Simulation summary

L12 Ni₃Pt by DFT-r2SCAN -> site-projected magnetic moment of Ni 0.90 μB, site-projected magnetic moment of Pt 0.36 μB
N4 Sr1 Zr3 (R3̄m) by DFT-r2SCAN -> average Bader charge of Sr 1.34 e, average Bader charge of Zr 2.11 e, average Bader charge of N -1.92 e
As4 Be1 Ge2 Zn1 (I4̄2m), aluminum-for-zinc substitution (Al_{Zn}), in the growth that favours it most by r2SCAN with HSE06 band edges -> defect formation energy of the +1 charge state for E_F at the valence band edge -0.21 eV, defect formation energy of the 0 charge state for E_F at the valence band edge 0.24 eV
Fe3 Ni5 (R3̄m), at 2.5 GPa by DFT-r2SCAN -> mean atomic volume 10.9 Å^3/atom
ordered Ba₀.₅Ca₀.₅TiO₃ (Amm2), -3% biaxial strain in the (010) plane by MACE-MPA-0 (machine-learned potential) -> mean atomic volume 12.1 Å^3/atom
K2BaSb2O7 (I4/mmm), 121Sb Mössbauer spectrum by DFT-r2SCAN -> Sb isomer shift relative to InSb 7.45 mm/s, quadrupole coupling eQV_zz at the Sb site 6.32 mm/s, principal component of the electric field gradient at the antimony site -14.4 ×10²¹ V/m², antimony electric field gradient (EFG) asymmetry parameter 0.00
Au6 Si3 Y2 (P6̄2m) by DFT-r2SCAN -> elastic constant C11 173 GPa, elastic constant C12 112 GPa, elastic constant C13 75.9 GPa, elastic constant C33 156 GPa, elastic constant C44 20.2 GPa
Br2 Cd1 F1 Tl1 (P2₁/m), +0.5% biaxial strain in the (001) plane by rVV10 -> mean atomic volume 27.3 Å^3/atom
In1 Sb4 Tl1 (P6/mmm), 2 + 2 superlattice by TPSS -> electronic density of states near the Fermi level (within about 0.4 eV) 0.517 states/eV per atom
Cr1 Pt1 Zn2 (Fm3̄m) by DFT-r2SCAN -> ratio of absorption cross-section to particle volume for a small sphere suspended in water at wavelengths of 400 to 700 nm 15 μm²/μm³, ratio of absorption cross-section to particle volume for a small sphere suspended in water at wavelengths of 700 to 1350 nm 5.6 μm²/μm³
Cl4 F2 Rb2 Sn1 (C2/m), on the lattice of Rb2GeF2Cl4 by DFT-HSE06 -> lowest ω_opt(Γ) (< 0 if imaginary) -42.32 1/cm
Al1 In1 Te3 (C2/m) by r2SCAN+D3(BJ) -> maximum zone-centre vibrational frequency of the computational cell 333.9 1/cm
Mo1 Pd12 Zn3 (P4/mmm) by DFT-r2SCAN -> wavelength of the reflectance dip 560 nm, reflectance at the dip minimum 59 %
Ba2 H6 Mn1 O6 (P2₁/c) by r2SCAN+U and HSE06 -> static dielectric constant 14.1
RhGeS (P21) by DFT-r2SCAN -> band center of the strongest IR absorption 170 1/cm, IR intensity of the most intense mode 166 km/mol, sum of IR intensities 926 km/mol, largest ω_LO among the polar modes 398 1/cm
Al6 Ni1 Y1 (P4/mmm) by DFT-r2SCAN -> distance between the nearest nickel and aluminum atoms 2.45 Å, d_NN(Al–Al) 2.48 Å, distance between the nearest yttrium and aluminum atoms 3.15 Å
Er1 In1 O3 (P6₃cm) by DFT-HSE06 -> mean atomic volume 13.7 Å^3/atom
Br2 H6 N2 Pb1 (C2/m) by r2SCAN+rVV10 -> ΔE_hull 0.0 meV/atom, E_coh per atom 3.27 eV/atom, density 3.65 g cm⁻³, SOC-corrected formation energy -0.546 eV/atom
V12PtSi3 (Pmmm) by DFT-r2SCAN -> average Bader charge of V 0.56 e, average Bader charge of Pt -2.31 e, average Bader charge of Si -1.48 e
LaCoSn2Bi (P4/mmm) by r2SCAN+rVV10 -> color coordinate L* 82, CIE a* -2, b* value 2, chroma C* 3
Ta2Rh9Zn (P4/mmm) by DFT-r2SCAN -> bare Drude plasma energy 5.00 eV, minimum Drude plasma frequency over polarization directions 4.14 eV, solar absorptance of an opaque sample 34 %, visible light transmittance of a 10 nm film 14 %, spectral extent of optical hyperbolicity 0.00 eV, interband ε_2 averaged over 800–2500 nm 54
ZnFeCrO₄ spinel (Imma) by r2SCAN+U -> site-projected magnetic moment of Fe 4.00 μB, site-projected magnetic moment of Cr -2.45 μB
Ag5 Sb1 (Cmmm) by DFT-r2SCAN -> bare Drude plasma energy 6.35 eV, minimum Drude plasma frequency over polarization directions 5.95 eV, −ε_1/ε_2 at 633 nm 0.57, solar absorptance of an opaque sample 30 %, visible light transmittance of a 10 nm film 28 %, spectral extent of optical hyperbolicity 0.00 eV
Ba1 Ga1 Pd2 (101̄0) (P6₃/mmc), 7.6 Å film by DFT-HSE06 (remark: doubtful) -> electronic density of states near the Fermi level (within about 0.2 eV) 0.524 states/eV per atom
F8 Na2 Pa1 Sr1 (I4̄m2) by DFT-r2SCAN -> VBM offset between the two spin channels 5.36 eV, width of the fully spin-polarized energy window above the CBM 0.65 eV
F1 Rb1 Se2 Th1 (P2₁/m) by r2SCAN+rVV10 -> elastic constant C11 31.6 GPa, elastic constant C12 18.6 GPa, elastic constant C13 16.3 GPa, elastic constant C22 78.9 GPa, elastic constant C23 19.9 GPa, elastic constant C33 34.3 GPa
Pb1 Te2 Zn1 (P4̄m2) by EV93 -> relative permittivity ε_r (electronic contribution, averaged over directions) 8.904, direction-averaged n(0) 2.984
H1 I3 O9 Sr1 (P2₁/c) by r2SCAN0 -> a 7.032 Å, lattice parameter b 16.032 Å, unit-cell parameter c 7.361 Å, angle between the a and c axes 93.08 degrees
Ga6 Pd5 Y3 (Pmmn) by DFT-r2SCAN -> plasma frequency ω_p 3.45 eV, r.m.s. Fermi speed 4.19 ×10⁵ m/s, ρ·λ 19.0 ×10⁻¹⁶ Ω m², minimum plasma frequency 2.03 eV, Drude plasma energy (maximum over directions) 4.66 eV, electrical resistivity times electron mean free path (ρ·λ) for transport along the best axis 11.0 ×10⁻¹⁶ Ω m²
CaPd4Zn2Al (R-3m) by DFT-r2SCAN -> K_0 80 GPa
Ni2 Pt1 Rh1 (I4̄m2) by DFT-PBEsol -> lowest ω_opt(Γ) (< 0 if imaginary) 164.3 1/cm
Cu2 Mg1 S4 Si1 (I4̄2m), phosphorus-for-silicon substitution (P_{Si}), in the growth that favours it most by r2SCAN with HSE06 band edges -> defect formation energy at mid-gap 2.10 eV